We ran r2SCAN+rVV10 on orthorhombic C16H20S2 [C2221] and found that its ⟨q_Bader⟩(C) is -0.01 e, its ⟨q_Bader⟩(H) is 0.00 e and its ⟨q_Bader⟩(S) is 0.03 e.

We ran r2SCAN+rVV10 on monoclinic BaPbI4 [C2/m] and found that its ⟨q_Bader⟩(Ba) is 1.49 e, its ⟨q_Bader⟩(Pb) is 1.02 e and its ⟨q_Bader⟩(I) is -0.63 e.